Calculated properties

Bi6MoO12 (space group R-3) / hybrid DFT (HSE06) / calculated least direct gap 2.98 eV
BeRbCsSiTe4 (space group C2), Al at the Si position (AlSi) / r2SCAN+rVV10, against HSE06's band edges / defect's acceptor level, above the valence-band top 0.60 eV / defect's deepest level, from the nearer band edge 0.60 eV
YB3O6 (space group Ibam) / DFT (r2SCAN) / energy above hull 0.0 meV/atom / cohesive energy 6.94 eV/atom / density 3.69 g/cm³
SnGa8In3 (space group R3m) / DFT (r2SCAN) / resistivity times mean free path along worst axis 10.4 ×10⁻¹⁶ Ω m²
YSc2Se4 (space group Cmcm) / DFT (r2SCAN) / colour CIELAB (L*) 53 / colour CIELAB (a*) 0.00 / colour CIELAB (b*) -13 / colour CIELAB (C*) 13
Zr2Ba2O5 (space group P4/mmm) / DFT (r2SCAN) / bulk modulus 117 GPa
Zn15MgGe16As8P24 (112) (space group P1) / DFT (r2SCAN) / surface energy 0.8 J/m²
CdCuSi3As5 (space group P1), temperature: 300, mass of: Cd, mass: 65.0 / Boltzmann equation in PET-MAD, on a structure that the potential relaxed and DFT didn't, with Cd's mass set to 65 / share of the lattice thermal conductivity that is tunnelling between modes at 300 K by the Boltzmann equation in a learned potential, with one element's mass changed 0.86 % / share of the heat-carrying phonons' scattering that is by four-phonon collisions at 300 K by the Boltzmann equation in a learned potential, with one element's mass changed 9.3 % / free path beyond which half of the heat is carried at 300 K by the Boltzmann equation in a learned potential, with one element's mass changed 212.6 nm / lattice thermal conductivity along a at 300 K by the Boltzmann equation in a learned potential, with one element's mass changed 10.68 W/(m K) / lattice thermal conductivity along b at 300 K by the Boltzmann equation in a learned potential, with one element's mass changed 10.14 W/(m K) / lattice thermal conductivity along c at 300 K by the Boltzmann equation in a learned potential, with one element's mass changed 10.38 W/(m K)
C22H24O8 (space group P-1) / r2SCAN+SOC / valence spin splitting 0.00 meV / valence spin splitting coefficient α 0.00 eV Å / conduction spin splitting 0.00 meV / conduction spin splitting coefficient α 0.00 eV Å
Ca4TiN4 (space group P-1), at 300 K / DFT (r2SCAN) / frequency below which heat is carried (50%) 71 cm-1 / frequency below which heat is carried (90%) 231 cm-1
spinel MgY2S4 (space group Fd-3m), Mg interstitial (Mg_i) / r2SCAN with HSE06 band edges (remark: further charges may be stable) / unpaired electrons (charge +2) 0.00 / unpaired electrons (charge +1) 1
Pt7Ni5 (space group Pmm2) / DFT (r2SCAN) / net magnetic moment 0.6 μB per atom